Simulation summary

crystal, space group, method, result
ZnPtHfMg, "F-43m, No. 216", TM, unit cell volume 264.9 Å³; number of formula units Z 4
1T-HfSe2, P-3m1, LDA, unit cell volume (Z = 1) 69.85 Å³
Al5RhTa, "P4/mmm, No. 123", PBEsol, unit cell volume (7 atoms) 111.9 Å³
ZrRu2N, "Cmmm, No. 65", HSE06, unit cell volume 109.9 Å³; number of formula units Z 2; volume per atom 13.74 Å³
Nb2Mo5, R-3m, r2SCAN, unit cell volume (hexagonal axes) 341.6 Å³; number of atoms in the cell 21; volume per atom 16.27 Å³
ZrCo4B4, P42/n, r2SCAN, unit cell volume (18 atoms) 165.8 Å³; volume per atom 9.210 Å³
P8S9, R-3m, rev-vdW-DF2, unit cell volume (hexagonal axes) 933.0 Å³; number of formula units Z 3; volume per atom 18.29 Å³
SnGeSi2O8, Pmmm, MACE-MPA-0 (machine-learned potential), unit cell volume 115.7 Å³; number of formula units Z 1
WLiN2, "P63/mmc, No. 194", r2SCAN, unit cell volume (Z = 2) 76.80 Å³
ScTlS2, "R-3m, No. 166", r2SCAN, unit cell volume (hexagonal axes) 279.4 Å³; number of formula units Z 3
BiSb3SeS2Te3, "Cm, No. 8", PBE+D3(BJ), unit cell volume (Z = 2) 566.0 Å³
TaSiC2, "P3m1, No. 156", PET-OMAD-S (machine-learned potential), unit cell volume 146.5 Å³; number of atoms in the cell 12